First-principles data

- V4Cr3Ni (Pmmm): DFT (r2SCAN) permittivity at 633 nm (ε1) 12, permittivity at 633 nm (ε2) 24
- aluminium oxybromide (Pca21, orthorhombic): r2SCAN+rVV10 shifted to the HSE06 gap refractive index at long wavelengths 1.73, electronic permittivity 3.00, refractive index at 589 nm 1.76, birefringence at long wavelengths 0.115, birefringence at 589 nm 0.123, Abbe number 41
- CrAu4 (I4/m), (121) surface, ending in CrAu4 over CrAu4: DFT (r2SCAN) surface energy 1.0 J/m2
- NaGdGe28Se6S24 (P-1, triclinic): DFT (r2SCAN) (remark: the magnetic order is undecided) net magnetic moment 0.1 μB/atom
- CaMgBi (I4/mmm, tetragonal): r2SCAN+rVV10 (remark: metallic, and in good metals electrons carry most of the heat) bulk over shear modulus 1.48, longitudinal sound speed 3.87 km/s, transverse sound speed 2.30 km/s, mean sound speed 2.55 km/s, Debye temperature 251 K, minimum lattice thermal conductivity 0.51 W/(m K)
- α-lanthanum(III) sulfide, (201) facet, top layer La (out of LaS), then half a plane of S, S (out of LaS), S, La (out of LaS), S, half a plane of S, S (out of LaS) and 4 La: r2SCAN+rVV10 surface energy 0.8 J/m2
- Pb2B2S5 (P41212): DFT (r2SCAN) distance to the next valence band 0.00 eV
- lutetium orthoniobate (P2/c, monoclinic), hole trapped by its own lattice distortion: DFT (r2SCAN) trapping energy 0.40 eV, level above valence band 1.68 eV, distortion energy 1.28 eV
- InPuSnBr6 (P-31c): r2SCAN+rVV10 magnetisation 0.18 T
- BZO (R-3c, rhombohedral): DFT (r2SCAN) strongest infrared line 198 cm-1, strongest infrared line's intensity 2196 km/mol, total infrared intensity 6862 km/mol, highest polar longitudinal frequency 691 cm-1
- Pb4HgS3Se2 (I4mm, tetragonal): r2SCAN-L volume 27 Å³/atom
- Mo3RuCN (Imm2, orthorhombic), +0.5% [100] uniaxial strain: DFT (r2SCAN) energy relative to the unstrained cell 0.405 meV/atom, uniaxial stress, positive in tension 2.338 GPa
- CaTbCuSe3 (Cmcm, orthorhombic): DFT (r2SCAN) (remark: 4f levels left out) energy above hull 0.0 meV/atom, density 5.92 g/cm³
- V2Se (P4/nmm, tetragonal), 2D sheet, 1-layer slab: rVV10 cleavage energy 0.6 J/m2
- FeZn (P4/mmm, tetragonal), (101) facet: RPBE adsorption energy of O by RPBE -0.326 eV
- YCu3Te3 (R-3, rhombohedral): DFT (r2SCAN) field gradient Vzz (Te) 5.34 ×10²¹ V/m², field gradient's asymmetry (Te) 0.59
- ZnHg5Se4Te2 (P3m1, trigonal): DFT (LDA) volume 29 Å³/atom
- α-dimagnesium tricarbide: the study of doping limits (r2SCAN, against HSE06's band edges) n-type doping limit below the conduction-band bottom -0.35 eV, p-type doping limit above the valence-band top 0.44 eV
- ordered TiGe0.25Si1.75 (P-1, triclinic), temperature: 600 K: DFT (r2SCAN) (remark: metallic, and in good metals electrons carry most of the heat; by PBEsol, their part is 39 W/(m K) at 300 K; the lattice part leaves out scattering by electrons, so may be too high) lattice thermal conductivity (a) 9.3 W/(m K), lattice thermal conductivity (b) 5.9 W/(m K), lattice thermal conductivity (c) 9.2 W/(m K)
- TiMo3B8 (R3m, rhombohedral): DFT (r2SCAN) bulk modulus 299 GPa
- IGZO (R3m, rhombohedral), Ir-on-Zn substitution (Ir_{Zn}): DD-RSH-CAM (remark: further charges may be stable) transition level above valence band (+3/+2) 1.93 eV, transition level below conduction band (+3/+2) 2.54 eV, transition level above valence band (+2/+1) 2.59 eV, transition level below conduction band (+2/+1) 1.88 eV, transition level above valence band (+1/0) 4.28 eV, transition level below conduction band (+1/0) 0.19 eV
- HoNi9In2 (P4/mbm, tetragonal): DFT (r2SCAN) electrons per atom (filled shells, Ho 5d) 2.3, band centre from the Fermi level (filled shells, Ho 5d) -2.84 eV, electrons per atom (filled shells, Ni 3d) 8.8, band centre from the Fermi level (filled shells, Ni 3d) -2.13 eV, electrons per atom (filled shells, In 5s) 1.2, band centre from the Fermi level (filled shells, In 5s) -6.83 eV
- Ga8Sn (I4/mmm, tetragonal): DFT (r2SCAN) density of states within about 0.2 eV of the Fermi level 0.367 states/eV per atom
- RbEr(SO4)2 (P-3, trigonal): DFT (r2SCAN) formation energy -2.3 eV/atom
- Ba4GeP4 (P-43n, cubic): r2SCAN+rVV10 and r2SCAN (remark: signs depend on the cell's orientation) piezoelectric strain coefficient (d14) 4.8 pC/N
- TiNiCuSi2 (I-4m2, tetragonal): hybrid DFT (HSE06) bulk modulus 168 GPa
- iron palladium (P4/nmm, tetragonal): DFT (r2SCAN) mean Bader charge (Fe) 0.38 e, mean Bader charge (Pd) -0.38 e
- ordered Mg0.75Cd0.25O (Pmn21, orthorhombic): DFT (r2SCAN) electrons per atom (filled shells, Cd 4d) 10, band centre from the valence band top (filled shells, Cd 4d) -6.00 eV, electrons per atom (filled shells, O 2p) 5.5, band centre from the valence band top (filled shells, O 2p) -1.38 eV
- InGaAl3O8 (Cm, monoclinic): DFT (LDA) density of states within about 0.4 eV of the Fermi level 0.422 states/eV per atom
- K2WO3S (C2/m, monoclinic): DFT (r2SCAN) energy above hull 0.0 meV/atom, cohesive energy 5.10 eV/atom, density 3.95 g/cm³, formation energy with spin-orbit coupling -2.071 eV/atom
- Al5P3S3 (Pmm2): DFT (r2SCAN) rms displacement at 298 K (S, a) 0.107 Å, rms displacement at 298 K (S, b) 0.094 Å, rms displacement at 298 K (S, c) 0.096 Å
- PtInBi (F-43m, cubic): DFT (r2SCAN) absorption of a small sphere in water (400 to 700 nm) 16 μm²/μm³, absorption of a small sphere in water (700 to 1350 nm) 5.4 μm²/μm³